First-principles data

When CdMgTe$_{2}$ [P$\bar{4}$m2] is calculated with DFT-PBE, the unit cell volume (4 atoms) is 140.4 Å³ and the volume per atom is 35.10 Å³.
When CFe$_{3}$Mo$_{3}$ [Fd$\bar{3}$m] is calculated with DFT-r2SCAN, the unit cell volume (Z = 16) is 1400 Å³ and the volume per atom is 12.50 Å³.
We ran DFT-HSE06 on InPd6Te [P4/mmm] and found that its unit cell volume (Z = 1) is 129.7 Å³.
We ran DFT-r2SCAN on Cu$_{2}$NiTa [Pmmn] and found that its unit cell volume is 101.7 Å³, its number of formula units Z is 2 and its volume per atom is 12.71 Å³.
When GaAlNSb [P-6m2] is calculated with SevenNet-0 (machine-learned potential), the unit cell volume (4 atoms) is 88.11 Å³.
When Ga$_{3}$InTe$_{4}$ [P3m1] is calculated with PBE+D3(BJ), the unit cell volume is 249.0 Å³ and the number of atoms in the cell is 8.
When Pd3In2S2 [R-3m] is calculated with DFT-r2SCAN, the unit cell volume (hexagonal axes) is 398.4 Å³ and the number of formula units Z is 3.
We ran DFT-r2SCAN on Ba2SrTi3O9 [Cmmm] and found that its unit cell volume is 375.4 Å³ and its number of atoms in the cell is 30.
We ran MACE-MPA-0 (machine-learned potential) on CuGdSn [P6$_{3}$mc] and found that its unit cell volume is 134.0 Å³ and its number of formula units Z is 2.
We ran DFT-r2SCAN on Mo$_{2}$Ru [I4/mmm] and found that its unit cell volume (6 atoms) is 91.21 Å³.
We ran rev-vdW-DF2 on S$_{5}$Sn$_{2}$Te$_{3}$W$_{2}$ [P3m1] and found that its unit cell volume is 272.8 Å³ and its number of formula units Z is 1.
We ran DFT-HSE06 on Li2SnGeS4 [I-42m] and found that its unit cell volume is 324.5 Å³ and its number of formula units Z is 2.